Calculated properties

formula & symmetry & system & theory & volume [Å^3/atom] \\
\hline
InGaPAs & R3m & -1.5% (0001) biaxial strain & HSE06 & 23.8 \\
NiGe6 & R-3m & - & r2SCAN & 20.3 \\
Rb2KAu3Bi2 & R-3m & - & r2SCAN+rVV10 & 32.4 \\
TiNbFe4 & P-3m1 & - & r2SCAN & 13.5 \\
C12H26O2 & P21/c & - & r2SCAN+rVV10 & 7.1 \\
Ac4Fe4NiGe7 & Cm & - & r2SCAN & 21.4 \\
BaMg2Cu2 & I4/mmm & - & MS1 & 23.6 \\
RaTeO3 & P21/m & - & r2SCAN & 20.0 \\